Computed values

crystal	symmetry	theory	result
Sr2NiF8	C2/m	r2SCAN+U	gap slope with pressure -17.4 meV/GPa; computed gap slope with log volume 1.03 eV; computed least direct gap slope with log volume 0.95 eV; hydrostatic bulk modulus 59.3 GPa
HfTaN3 (hafnium tantalum nitride)	P6/mmm, #191	DFT-r2SCAN	magnetic moment 0.00 μB/atom
Fe4Pd5Ag	P4/mmm	DFT-r2SCAN	magnetisation 1.17 T; spin polarisation at Fermi level -64 %
ordered K0.5Li0.5Te	Pnma, #62	r2SCAN+rVV10	electrons per atom (filled shells, K 3p) 6.0; band centre from the valence band top (filled shells, K 3p) -14.11 eV; electrons per atom (filled shells, Te 5s) 1.8; band centre from the valence band top (filled shells, Te 5s) -10.68 eV; electrons per atom (filled shells, Te 5p) 4.7; band centre from the valence band top (filled shells, Te 5p) -2.17 eV